r²SCAN + SOC predicts that electron transport in PtGe$_{2}$Te$_{2}$Se$_{2}$ [#12] (remark: The undoped crystal's own electrons and holes change the coefficient by 10 μV/K or more up to 10¹⁸ per cm³ at 300 K, up to 10¹⁹ at 600 K and up to 10²⁰ at 900 K, and the second set's often at heavier doping and lower temperature too. Those values hang on the gap, and on giving electrons and holes the same relaxation time. r2SCAN usually makes a gap too narrow. HSE06 gives these bands a gap of 0.40 eV) has a Seebeck coefficient at 300 K (doping 1e+18 per cm³) of -203 μV/K, a Seebeck coefficient at 300 K (doping 1e+19 per cm³) of -139 μV/K, a Seebeck coefficient at 300 K (doping 1e+20 per cm³) of -109 μV/K and a Seebeck coefficient at 300 K (doping 1e+21 per cm³) of -48 μV/K.